Compound & Symmetry & System & Theory & Result & experimental value \\
\hline
K3VO4 & Pnma, #62 & - & r2SCAN & density 2.66 g/cm^3; energy relative to competing phases -148 meV atom⁻¹; cohesive energy (E_coh) 4.70 eV per atom & - \\
AgAuS & C2/m, #12 & - & PBEsol & density 9.64 g/cm^3 & AgAuS (petrovskaite): density 9.44 g/cm³ (X-ray density) \\
AlB3O6 & C2/c, #15 & - & r2SCAN+rVV10 & density 2.87 g/cm^3; energy relative to competing phases 59 meV atom⁻¹; cohesive energy (E_coh) 6.71 eV per atom & - \\
Zr2Si2SbTe & P4mm & - & r2SCAN & density 6.53 g/cm^3; energy relative to competing phases 47 meV atom⁻¹; cohesive energy (E_coh) 4.98 eV per atom; D(EF) 0.28 per eV per atom & - \\
Hg3In2Te4 & C2/c, #15 & - & r2SCAN+rVV10 & density 7.74 g/cm^3; energy relative to competing phases 83 meV atom⁻¹; cohesive energy (E_coh) 2.16 eV per atom & - \\
LuMnRu2 & Fm-3m, #225 & - & r2SCAN & density 11.36 g/cm^3; energy relative to competing phases 140 meV atom⁻¹; cohesive energy (E_coh) 5.21 eV per atom; D(EF) 0.75 per eV per atom & - \\
PtCd4 & Im-3m & - & r2SCAN & density 8.87 g/cm^3; cohesive energy (E_coh) 2.26 eV per atom; D(EF) 0.23 per eV per atom & - \\
IrTeCl & Pmmn, #59 & without spin polarization & r2SCAN+rVV10 & density 8.38 g/cm^3; cohesive energy (E_coh) 4.26 eV per atom; D(EF) 0.05 per eV per atom & - \\
Ta2NbSi & I-4, #82 & - & PBE & density 11.74 g/cm^3; cohesive energy (E_coh) 7.36 eV per atom & - \\
WRhB & Pnma, #62 & - & PBE & density 13.95 g/cm^3; cohesive energy (E_coh) 7.06 eV per atom; D(EF) 0.28 per eV per atom & - \\
CuAlCl4 & P-42c & - & rev-vdW-DF2 & density 2.70 g/cm^3 & - \\
Na3Mn2SbO6 & C2/m, #12 & - & PBE & density 4.54 g/cm^3; energy relative to competing phases 114 meV atom⁻¹; cohesive energy (E_coh) 4.23 eV per atom & - \\
Li3V2O5 & P-1, #2 & - & r2SCAN & density 3.98 g/cm^3; energy relative to competing phases 40 meV atom⁻¹; cohesive energy (E_coh) 5.36 eV per atom & - \\
MnVO3 & P-1, #2 & - & r2SCAN+U & density 4.81 g/cm^3; energy relative to competing phases 12 meV atom⁻¹ & - \\
SbICl2 & P21/m, #11 & - & rev-vdW-DF2 & density 4.18 g/cm^3 & - \\
LiCuSn & F-43m, #216 & - & r2SCAN & density 5.71 g/cm^3; cohesive energy (E_coh) 3.04 eV per atom; D(EF) 0.403 per eV per atom & - \\